First-principles data

Within HSE06, RuPt2 in Immm is found to have a unit cell volume (Z = 2) of 86.75 Å³. In3Al5N8 in P3m1 was studied in PBEsol, where its cell volume equals 196.3 Å³ and its number of atoms in the cell equals 16. Within r²SCAN+rVV10, monoclinic RbCrP2Se7 in No. 5 is found to have a unit cell volume of 606.3 Å³, a number of formula units Z of 2 and a volume per atom of 27.56 Å³. Within vdW-DF-cx, Nb3Se2 in I4/mmm is found to have a volume of the unit cell of 190.6 Å³ and a number of atoms in the cell of 10. monoclinic CaBiO2F in No. 11 was studied in r2SCAN, where its cell volume V (Z = 2) equals 168.4 Å³. Within MACE-MPA-0 (machine-learned potential), monoclinic ordered AlAs0.6P0.2Sb0.2 in No. 8 is found to have a conventional cell volume of 476.0 Å³, a number of atoms in the cell of 20 and a volume per atom of 23.80 Å³. Within r²SCAN+U, cubic double perovskite Ba2ZnUO6 is found to have a cell volume of 592.8 Å³ and a number of atoms in the cell of 40. orthorhombic ordered AlP0.75As0.25 in No. 38 was studied in SevenNet-l3i5 (machine-learned potential), where its unit cell volume (16 atoms) equals 342.2 Å³. Within BEEF-vdW, tetragonal Ir2PtNiAl2 in No. 99 is found to have a volume of the unit cell of 82.56 Å³, a number of atoms in the cell of 6 and a volume per atom of 13.76 Å³. trigonal TiWS3Se in No. 156 was studied in HSE06+D3(BJ), where its unit cell volume equals 107.2 Å³ and its number of atoms in the cell equals 6. monoclinic TiNb4S4 in No. 12 was studied in r2SCAN, where its cell volume (36 atoms) equals 616.7 Å³ and its volume per atom equals 17.13 Å³. rhombohedral ZnB2GeO6 in No. 148 was studied in SevenNet-0 (machine-learned potential), where its cell volume (hexagonal axes) equals 274.0 Å³, its number of formula units Z equals 3 and its volume per atom equals 9.133 Å³. 1T-PdSe2 was studied in r2SCAN, where its unit cell volume (Z = 1) equals 61.53 Å³. monoclinic FeAlRh2O6 in No. 8 was studied in r²SCAN+U, where its unit-cell volume equals 218.2 Å³ and its number of atoms in the cell equals 20. Within PET-OMat-S (machine-learned potential), tetragonal Li2CdSnTe4 in No. 121 is found to have a volume of the conventional unit cell (16 atoms) of 539.5 Å³. Within PBE+D3(BJ), NbMoS4 in Pm is found to have a cell volume of 105.6 Å³ and a number of atoms in the cell of 6.